Calculated properties

Task: estimate the r2SCAN shifted to the HSE06 gap result for La2V2N5 [P1].
Answer: computed onset–gap separation (E_onset − E_gap) 0.00 eV, optical absorption edge at 10 μm⁻¹ (direct transitions only) 1.62 eV, direct optical absorption coefficient α at λ = 589 nm 21 per μm and limiting efficiency of a 0.5-micrometre-thick solar cell based on the direct absorption spectrum 32.1 %

Task: estimate the r2SCAN shifted to the HSE06 gap result for Sr2AlTiS5 [Cmc2_1].
Answer: computed onset–gap separation (E_onset − E_gap) 0.06 eV, direct optical absorption coefficient α at λ = 589 nm 0.00 per μm and limiting efficiency of a 0.5-micrometre-thick solar cell based on the direct absorption spectrum 9.0 %